* La<sub>2</sub>H<sub>5</sub> (space group I4<sub>1</sub>/amd, #141): r2SCAN unit-cell volume (Z = 4) 354.2 Å³, volume per atom 12.65 Å³
* CoInUS3 (space group Cmcm): r2SCAN unit-cell volume 567.1 Å³, number of formula units Z 4